Computed values

HSE run on TlAlAu2Ti2 (P-4m2) finished: unit cell volume = 118.7 Å³, number of atoms in the cell = 6
DFT-LDA run on β-germanium telluride finished: unit cell volume = 202.9 Å³, number of formula units Z = 4, volume per atom = 25.37 Å³
MACE-MPA-0 (machine-learned potential) run on Mn5NiCo6 (Cmmm) finished: unit cell volume (Z = 2) = 279.7 Å³
r2SCAN+rVV10 run on ordered W0.5Mo0.5Se2 (Cmm2) finished: unit cell volume (12 atoms) = 253.3 Å³, volume per atom = 21.11 Å³
Stillinger-Weber (force field) run on ordered ZnSe0.8Te0.2 (Imm2) finished: unit cell volume (20 atoms) = 479.4 Å³
r2SCAN+rVV10 run on KSn6Ge24MoTe32 (R3m) finished: unit cell volume (hexagonal axes, 192 atoms) = 5487 Å³
r²SCAN run on Ni2Pd2GeSi3 (Pm) finished: unit cell volume = 110.2 Å³, number of formula units Z = 1
SOGGA run on Mo4N3 (R-3m) finished: unit cell volume (hexagonal axes, Z = 3) = 222.7 Å³
r²SCAN run on V2CH2 (P-3m1) finished: unit cell volume (5 atoms) = 36.55 Å³
rVV10 run on MnSeTe (P3m1) finished: unit cell volume (3 atoms) = 71.94 Å³, volume per atom = 23.98 Å³
GGA-PBEsol run on BiCa2PO6 (Cmc21) finished: unit cell volume = 557.7 Å³, number of formula units Z = 4
mBEEF run on vacancy-ordered double perovskite cesium hexabromostannate finished: unit cell volume = 1399 Å³, number of atoms in the cell = 36
PBE0 run on LiAlO2 (P41212) finished: unit cell volume (16 atoms) = 166.4 Å³
r2SCAN+rVV10 run on AlCuSrTe3 (P21/m) finished: unit cell volume (Z = 2) = 328.3 Å³, volume per atom = 27.36 Å³
PBE+D3(BJ) run on NbSSe (R3m) finished: unit cell volume (hexagonal axes) = 176.8 Å³, number of atoms in the cell = 9
r²SCAN run on Ba3O2 (I41md) finished: unit cell volume = 744.6 Å³, number of formula units Z = 4